Computed values

NbO(N₂H₆)F₅·H₂O (Pnma) | HSE06 | calculated E_gap 6.66 eV